1. LaTa3O9 (Pnma, orthorhombic), native lanthanum interstitial (La_i), in the growth limit that most favours this defect: r²SCAN with HSE06 band edges formation energy for EF in the middle of the band gap -1.75 eV
2. C-type yttrium oxide, sodium substitutional on yttrium (Na_Y), 8a site at x = 0, y = 0, z = 0, growth conditions giving the lowest defect formation energy: r²SCAN with HSE06 band edges (remark: further charges may be stable) formation energy for EF in the middle of the band gap 0.42 eV
3. CuTiPSe5 (P-1), interstitial H, in the growth that favours it most: r²SCAN+rVV10 with HSE06 band edges formation energy for EF in the middle of the band gap 0.92 eV
4. Li8PbO6 (R-3), F on O's site, in the growth that favours it most: r²SCAN with HSE06 band edges formation energy for EF in the middle of the band gap 0.57 eV
5. Ag2CdSiTe4 (I-42m, tetragonal), phosphorus substitutional on silicon (P_Si), in the growth limit that most favours this defect: r²SCAN+rVV10 with HSE06 band edges formation energy for EF in the middle of the band gap 1.33 eV
6. aluminum selenide (Al2Se3) (Cc, monoclinic), native aluminum interstitial (Al_i), in the growth limit that most favours this defect: r²SCAN+rVV10 with HSE06 band edges formation energy for EF in the middle of the band gap 1.54 eV
7. CsKZrS3 (C2/c, monoclinic), barium substitutional on potassium (Ba_K), in the growth limit that most favours this defect: r²SCAN+rVV10 with HSE06 band edges (remark: further charges may be stable) formation energy for EF in the middle of the band gap -0.11 eV
8. Cu2HgSiSe3S (Cm), N on S's site, in the growth that favours it most: r²SCAN with HSE06 band edges formation energy for EF in the middle of the band gap 2.80 eV
9. BiSb7Te12 (C2/m, monoclinic), vanadium substitutional on antimony, 8j site at (0.1, 0.25, 0.81), most favorable growth conditions for the defect: r²SCAN+rVV10 with HSE06 band edges (remark: further charges may be stable) formation energy for EF in the middle of the band gap 0.23 eV
10. RbCdCl3 (Pnma), Cd on Rb's site, in the growth that favours it most: r²SCAN+rVV10 with HSE06 band edges formation energy for EF in the middle of the band gap 0.07 eV
11. K3(SeO4)F (I4/mcm, tetragonal), native oxygen interstitial (O_i), in the growth limit that most favours this defect: r²SCAN with HSE06 band edges formation energy for EF in the middle of the band gap 3.19 eV
12. silver metaphosphate (AgPO3) (P2_1/c, monoclinic), vacant oxygen site (Va_O), 4e position (0.38, 0.73, 0.06), grown under conditions most conducive to this defect: r²SCAN with HSE06 band edges (remark: further charges may be stable) formation energy for EF in the middle of the band gap 1.39 eV
13. BaB2Se4 (Cccm, orthorhombic), nitrogen substitutional on selenium (N_Se), Wyckoff position 8l (0.25, 0.89, 0), growth limit with the lowest defect formation energy: r²SCAN+rVV10 with HSE06 band edges formation energy for EF in the middle of the band gap 3.00 eV
14. CsAg5Te3 (P4_2/mnm, tetragonal), antimony substitutional on tellurium (Sb_Te), 8i site at (0.18, 0.61, 0), under the growth conditions most favorable for the defect: r²SCAN+rVV10 with HSE06 band edges formation energy for EF in the middle of the band gap 0.57 eV
15. CuHg2BS4 (I-4, tetragonal), magnesium substitutional on copper (Mg_Cu), in the growth limit that most favours this defect: r²SCAN with HSE06 band edges (remark: further charges may be stable) formation energy for EF in the middle of the band gap 0.37 eV
16. SrCuScSe3 (P2_1/m, monoclinic), magnesium substitutional on scandium (Mg_Sc), in the growth limit that most favours this defect: r²SCAN with HSE06 band edges (remark: further charges may be stable) formation energy for EF in the middle of the band gap -0.03 eV
17. tetragonal scheelite BiVO4 (I41/a), Sn on Bi's site, in the growth that favours it most: r²SCAN with HSE06 band edges formation energy for EF in the middle of the band gap 0.96 eV
18. Mg2GaSbN4 (Pmn21), O on N's site, site 2a at 0 0.34 0.13, in equilibrium with the phases into which the crystal would decompose: r²SCAN with HSE06 band edges (remark: further charges may be stable) formation energy for EF in the middle of the band gap 0.91 eV
19. Sr2P6O17 (P2_1, monoclinic), lithium interstitial (Li_i), in the growth limit that most favours this defect: r²SCAN with HSE06 band edges (remark: further charges may be stable) formation energy for EF in the middle of the band gap 1.31 eV
20. Ag2SnTeSe2 (Cmc21), Se vacancy, in the growth that favours it most: r²SCAN+rVV10 with HSE06 band edges (remark: further charges may be stable) formation energy for EF in the middle of the band gap 0.89 eV
21. TlLuTe2 (R-3m, rhombohedral), vacant tellurium site (Va_Te), in the growth limit that most favours this defect: r²SCAN+rVV10 with HSE06 band edges (remark: further charges may be stable) formation energy for EF in the middle of the band gap 2.50 eV
22. Ga4SiO8 (C2/m, monoclinic), tin substitutional on gallium (Sn_Ga), 4i site at (0.24, 0, 0.64), under the growth conditions most favorable for the defect: r²SCAN with HSE06 band edges (remark: further charges may be stable) formation energy for EF in the middle of the band gap -0.08 eV
23. ordered Ge0.4375Si0.5625 (Pm, monoclinic), antimony substitutional on germanium (Sb_Ge), 1a site at x = 0.63, y = 0, z = 0.63, growth conditions giving the lowest defect formation energy: r²SCAN with HSE06 band edges (remark: further charges may be stable) formation energy for EF in the middle of the band gap 0.74 eV
24. silica (SiO2) (I-42d, tetragonal), hydrogen interstitial (H_i), in the growth limit that most favours this defect: r²SCAN with HSE06 band edges formation energy for EF in the middle of the band gap 2.04 eV